compound & symmetry & theory & estimated energy of Ce³⁺'s lowest 4f-5d absorption [eV] \\
\hline
Ba2Ca3Si2N6 & C2/m & r2SCAN+U ΔSCF, scaled to measurement & 1.76 \\